Within r²SCAN, PbMg2SiP4 (I-4) is found to have a volume of the conventional unit cell (16 atoms) of 377.0 Å³.

Zn4CsP3 (R-3m) was studied in r²SCAN, where its volume of the conventional unit cell (hexagonal axes, 24 atoms) equals 512.8 Å³.

Within r²SCAN+D3(BJ), SnZrHfS6 (R-3) is found to have a volume of the conventional unit cell (hexagonal axes, 54 atoms) of 1229 Å³ and a volume per atom of 22.76 Å³.

Within r²SCAN, Al2Ni (Fm-3m) is found to have a volume of the conventional unit cell (Z = 4) of 179.3 Å³ and a volume per atom of 14.94 Å³.

Within r²SCAN, NiAlPSe (R3m) is found to have a volume of the conventional unit cell (hexagonal axes) of 233.9 Å³ and a number of atoms in the cell of 12.

Within HSE, CuPt2Hf (I4/mmm) is found to have a volume of the conventional unit cell of 124.0 Å³ and a number of formula units Z of 2.

Sr2Mg2ZnAu3Ga4 (Cm) was studied in GGA-PBEsol, where its volume of the conventional unit cell (Z = 2) equals 498.8 Å³.

Within RPBE, SnHfGeSiO8 (P-1) is found to have a volume of the conventional unit cell (12 atoms) of 131.8 Å³.

Within r²SCAN, Sr4AuN2I (R-3m) is found to have a volume of the conventional unit cell (hexagonal axes, 24 atoms) of 615.8 Å³.

Within HSE, AuAgK2S2 (P-6m2) is found to have a volume of the conventional unit cell of 151.7 Å³ and a number of atoms in the cell of 6.

Ba3In2Sb4 (Pnnm) was studied in r²SCAN+rVV10, where its volume of the conventional unit cell (Z = 2) equals 679.0 Å³.

Cu2IrO5 (P-1) was studied in r²SCAN, where its volume of the conventional unit cell equals 167.8 Å³, its number of formula units Z equals 2 and its volume per atom equals 10.49 Å³.

Au4Ge (P4/nbm) was studied in r²SCAN, where its volume of the conventional unit cell (10 atoms) equals 186.4 Å³.

Within rev-vdW-DF2, PtSeTe (P3m1) is found to have a volume of the conventional unit cell of 67.88 Å³, a number of atoms in the cell of 3 and a volume per atom of 22.63 Å³.

CuPtPdLa2 (P21/m) was studied in r²SCAN, where its volume of the conventional unit cell equals 229.1 Å³ and its number of atoms in the cell equals 10.

Within MACE-MPA-0 (machine-learned potential), ZrCaSb2 (R3m) is found to have a volume of the conventional unit cell (hexagonal axes) of 345.4 Å³ and a number of formula units Z of 3.